Computed values

At the r²SCAN level, Ca4ScTa3N8 in R-3m shows an energy above the hull (EAH) of 19 meV per atom, a crystal binding energy relative to isolated atoms of 6.22 eV atom⁻¹, a density of states at the Fermi level of 0.19 per eV per atom, a γ_band of 7.0 mJ/(mol K²), a ρ of 7.32 g/cm^3 and a heat of formation with spin-orbit effects included of -1.554 eV atom⁻¹.

According to r2SCAN+rVV10, S4 Ta1 Zr1 in C2/m, no. 12 has an energy above the hull (EAH) of 43 meV per atom, a crystal binding energy relative to isolated atoms of 5.90 eV atom⁻¹, a density of states at the Fermi level of 0.36 per eV per atom, a γ_band of 5.04 mJ/(mol K²), a ρ of 5.28 g/cm^3 and a heat of formation with spin-orbit effects included of -1.457 eV atom⁻¹.

At the r²SCAN level, NaCl-type AmP shows an energy above the hull (EAH) of 0.0 meV per atom, a crystal binding energy relative to isolated atoms of 4.18 eV atom⁻¹, a density of states at the Fermi level of 1.26 per eV per atom, a γ_band of 5.94 mJ/(mol K²), a ρ of 9.42 g/cm^3 and a heat of formation with spin-orbit effects included of -1.442 eV atom⁻¹.

At the r²SCAN level, La5Fe2B6 in R-3m shows an energy above the hull (EAH) of 21 meV per atom, a crystal binding energy relative to isolated atoms of 5.43 eV atom⁻¹, a density of states at the Fermi level of 0.44 per eV per atom, a γ_band of 13.7 mJ/(mol K²) and a ρ of 6.38 g/cm^3.